DFT results

- Hf4GaSi [P4/mcc, No. 124]: r2SCAN compression modulus 137 GPa
- K3YSb2Se6 [C2/m, No. 12]: r²SCAN+rVV10 Y-site V_zz 1.92 ×10²¹ V/m², EFG asymmetry parameter η at the Y site 0.04, Sb-site V_zz -1.07 ×10²¹ V/m², EFG asymmetry parameter η at the Sb site 0.02, magnitude of the Sb quadrupole coupling constant 14.0 MHz, highest NQR transition frequency for Sb 4.20 MHz
- K2PdBr2Cl2 [Cmmm, No. 65]: r²SCAN+rVV10 c-axis hole effective mass 1.3 m₀, m_h* along a 38 m₀
- KB2AsO6 [R-3, No. 148]: r2SCAN ΔH_f -2.1 eV per atom
- MgAgZn2Se4 [I-42m, No. 121], Ar_i^0 center, 32-atom simulation cell, with respect to the elemental phases: r2SCAN (remark: doubtful: a reported test of magnetic order or of stability may not show what is said of it) energy of formation 1.1 eV
- AuSnIrS3 [Cmcm, No. 63]: HSE06 calculated band gap E_g 0.0 eV
- Mg3Zn3Se4Te2 [P3m1, No. 156]: PBEsol m_e* 0.15 m₀
- Na3AsS3 [P213, No. 198], S_As center: r²SCAN with HSE06 band edges charge-state transition level (1-/1+) referenced to the VBM 1.58 eV, charge-state transition level (1-/1+) under the CBM 1.86 eV